First-principles data

melt-quenched amorphous 54.5PbO-16.4Nb2O5-24.2HfO2-4.8Bi2O3 (mol%) by r2SCAN+rVV10 (remark: a learned potential made the glass) → harmonic heat capacity (100 K) 0.141 J/(g K), harmonic heat capacity (150 K) 0.190 J/(g K), harmonic heat capacity (200 K) 0.226 J/(g K), harmonic heat capacity (250 K) 0.252 J/(g K), harmonic heat capacity (300 K) 0.271 J/(g K), harmonic heat capacity (400 K) 0.294 J/(g K)
RuMo2S4 (space group P-1) by r2SCAN shifted to the HSE06 gap → refractive index at long wavelengths 3.80, electronic permittivity 14.4, refractive index at 589 nm 4.55, birefringence at long wavelengths 0.262, birefringence at 589 nm 1.197, onset of direct absorption at 1 per μm 1.08 eV